According to PET-OMAD, quasi-harmonic to first order (on a structure that the potential relaxed and DFT didn't), half-Heusler NbIrSn has an average linear thermal expansion coefficient at room temperature (machine-learning potential) of 5.8 ×10⁻⁶ K⁻¹, a mean linear thermal expansion coefficient from 300 to 1000 K predicted by a machine-learning potential of 6.0 ×10⁻⁶ K⁻¹, a mean Grüneisen constant at room temperature using a machine-learned force field of 1.52, an αa(300 K) from a machine-learned interatomic potential of 5.8 ×10⁻⁶ K⁻¹, a linear thermal expansion coefficient along the b axis at room temperature from a machine-learned potential of 5.8 ×10⁻⁶ K⁻¹ and an αc (300 K, MLIP) of 5.8 ×10⁻⁶ K⁻¹.
At the a learned potential, quasi-harmonic to first order, on a structure that the potential relaxed and DFT didn't level, orthorhombic Co8Al3B6 [No. 65] shows an average linear thermal expansion coefficient at room temperature (machine-learning potential) of 8.9 ×10⁻⁶ K⁻¹, a mean linear thermal expansion coefficient from 300 to 1000 K predicted by a machine-learning potential of 10.4 ×10⁻⁶ K⁻¹, a mean Grüneisen constant at room temperature using a machine-learned force field of 1.64, a constant-volume temperature derivative of pressure at room temperature from a machine-learned force field of 5.77 MPa/K, an αa(300 K) from a machine-learned interatomic potential of 2.2 ×10⁻⁶ K⁻¹ and a linear thermal expansion coefficient along the b axis at room temperature from a machine-learned potential of 16.9 ×10⁻⁶ K⁻¹.
According to PET-OMat, quasi-harmonic to first order (on a structure that the potential relaxed and DFT didn't), hexagonal Dy2NiAs2 [No. 194] has an average linear thermal expansion coefficient at room temperature (machine-learning potential) of 9.1 ×10⁻⁶ K⁻¹, a mean linear thermal expansion coefficient from 300 to 1000 K predicted by a machine-learning potential of 9.5 ×10⁻⁶ K⁻¹, a mean Grüneisen constant at room temperature using a machine-learned force field of 1.32, an αa(300 K) from a machine-learned interatomic potential of 17.0 ×10⁻⁶ K⁻¹, a linear thermal expansion coefficient along the b axis at room temperature from a machine-learned potential of 17.0 ×10⁻⁶ K⁻¹ and an αc (300 K, MLIP) of -6.5 ×10⁻⁶ K⁻¹.
According to a learned potential, quasi-harmonic to first order, on a structure that the potential relaxed and DFT didn't, PrPd2Hg6Bi [I4/mmm] has an average linear thermal expansion coefficient at room temperature (machine-learning potential) of 16.9 ×10⁻⁶ K⁻¹, a mean Grüneisen constant at room temperature using a machine-learned force field of 2.18, a constant-volume temperature derivative of pressure at room temperature from a machine-learned force field of 3.87 MPa/K, an αa(300 K) from a machine-learned interatomic potential of 10.2 ×10⁻⁶ K⁻¹, a linear thermal expansion coefficient along the b axis at room temperature from a machine-learned potential of 10.2 ×10⁻⁶ K⁻¹ and an αc (300 K, MLIP) of 30.4 ×10⁻⁶ K⁻¹.
According to PET-OMat, quasi-harmonic to first order, on a structure that the potential relaxed and DFT didn't, antiperovskite La3InO [Pm-3m] has an average linear thermal expansion coefficient at room temperature (machine-learning potential) of 11.3 ×10⁻⁶ K⁻¹, a mean linear thermal expansion coefficient from 300 to 1000 K predicted by a machine-learning potential of 11.8 ×10⁻⁶ K⁻¹, a mean Grüneisen constant at room temperature using a machine-learned force field of 1.46, a constant-volume temperature derivative of pressure at room temperature from a machine-learned force field of 2.18 MPa/K, an αa(300 K) from a machine-learned interatomic potential of 11.3 ×10⁻⁶ K⁻¹ and a linear thermal expansion coefficient along the b axis at room temperature from a machine-learned potential of 11.3 ×10⁻⁶ K⁻¹.
According to a learned potential, quasi-harmonic to first order, on a structure that the potential relaxed and DFT didn't, orthorhombic Lu2YPd3As3 [No. 38] has an average linear thermal expansion coefficient at room temperature (machine-learning potential) of 12.9 ×10⁻⁶ K⁻¹, a mean linear thermal expansion coefficient from 300 to 1000 K predicted by a machine-learning potential of 13.2 ×10⁻⁶ K⁻¹, a mean Grüneisen constant at room temperature using a machine-learned force field of 2.16, a constant-volume temperature derivative of pressure at room temperature from a machine-learned force field of 4.68 MPa/K, an αa(300 K) from a machine-learned interatomic potential of 9.1 ×10⁻⁶ K⁻¹ and a linear thermal expansion coefficient along the b axis at room temperature from a machine-learned potential of 14.8 ×10⁻⁶ K⁻¹.
According to a learned potential, quasi-harmonic to first order, on a structure that the potential relaxed and DFT didn't, Ni4BeB4 [P-4m2] has an average linear thermal expansion coefficient at room temperature (machine-learning potential) of 9.7 ×10⁻⁶ K⁻¹, a mean linear thermal expansion coefficient from 300 to 1000 K predicted by a machine-learning potential of 11.6 ×10⁻⁶ K⁻¹, a mean Grüneisen constant at room temperature using a machine-learned force field of 1.70, a constant-volume temperature derivative of pressure at room temperature from a machine-learned force field of 6.46 MPa/K, an αa(300 K) from a machine-learned interatomic potential of 7.1 ×10⁻⁶ K⁻¹ and a linear thermal expansion coefficient along the b axis at room temperature from a machine-learned potential of 7.1 ×10⁻⁶ K⁻¹.
According to PET-OMAD, quasi-harmonic to first order (on a structure that the potential relaxed and DFT didn't), rosiaite-type strontium metaantimonate has an average linear thermal expansion coefficient at room temperature (machine-learning potential) of 4.3 ×10⁻⁶ K⁻¹, a mean linear thermal expansion coefficient from 300 to 1000 K predicted by a machine-learning potential of 5.6 ×10⁻⁶ K⁻¹, a mean Grüneisen constant at room temperature using a machine-learned force field of 0.47, an αa(300 K) from a machine-learned interatomic potential of 4.6 ×10⁻⁶ K⁻¹, a linear thermal expansion coefficient along the b axis at room temperature from a machine-learned potential of 4.6 ×10⁻⁶ K⁻¹ and an αc (300 K, MLIP) of 3.6 ×10⁻⁶ K⁻¹.
At the a learned potential, quasi-harmonic to first order, on a structure that the potential relaxed and DFT didn't level, Zr3Nb2AlSn3 [P63/mcm] shows an average linear thermal expansion coefficient at room temperature (machine-learning potential) of 8.1 ×10⁻⁶ K⁻¹, a mean linear thermal expansion coefficient from 300 to 1000 K predicted by a machine-learning potential of 8.5 ×10⁻⁶ K⁻¹, a mean Grüneisen constant at room temperature using a machine-learned force field of 1.66, a constant-volume temperature derivative of pressure at room temperature from a machine-learned force field of 3.23 MPa/K, an αa(300 K) from a machine-learned interatomic potential of 7.8 ×10⁻⁶ K⁻¹ and a linear thermal expansion coefficient along the b axis at room temperature from a machine-learned potential of 7.8 ×10⁻⁶ K⁻¹.
According to PET-OMAD, quasi-harmonic to first order (on a structure that the potential relaxed and DFT didn't), rhombohedral HfTiC2 [No. 166] has an average linear thermal expansion coefficient at room temperature (machine-learning potential) of 6.6 ×10⁻⁶ K⁻¹, a mean linear thermal expansion coefficient from 300 to 1000 K predicted by a machine-learning potential of 8.0 ×10⁻⁶ K⁻¹, a mean Grüneisen constant at room temperature using a machine-learned force field of 1.68, an αa(300 K) from a machine-learned interatomic potential of 5.3 ×10⁻⁶ K⁻¹, a linear thermal expansion coefficient along the b axis at room temperature from a machine-learned potential of 5.3 ×10⁻⁶ K⁻¹ and an αc (300 K, MLIP) of 9.0 ×10⁻⁶ K⁻¹.
At the PET-OMAD, quasi-harmonic to first order (on a structure that the potential relaxed and DFT didn't) level, monoclinic CoNbO4 [No. 12] shows an average linear thermal expansion coefficient at room temperature (machine-learning potential) of 3.6 ×10⁻⁶ K⁻¹, a mean linear thermal expansion coefficient from 300 to 1000 K predicted by a machine-learning potential of 5.1 ×10⁻⁶ K⁻¹ and a mean Grüneisen constant at room temperature using a machine-learned force field of 0.78.
According to a learned potential, quasi-harmonic to first order, on a structure that the potential relaxed and DFT didn't, cubic RuPd3Al4 [No. 229] has an average linear thermal expansion coefficient at room temperature (machine-learning potential) of 11.3 ×10⁻⁶ K⁻¹, a mean linear thermal expansion coefficient from 300 to 1000 K predicted by a machine-learning potential of 12.0 ×10⁻⁶ K⁻¹, a mean Grüneisen constant at room temperature using a machine-learned force field of 2.24, a constant-volume temperature derivative of pressure at room temperature from a machine-learned force field of 6.14 MPa/K, an αa(300 K) from a machine-learned interatomic potential of 11.3 ×10⁻⁶ K⁻¹ and a linear thermal expansion coefficient along the b axis at room temperature from a machine-learned potential of 11.3 ×10⁻⁶ K⁻¹.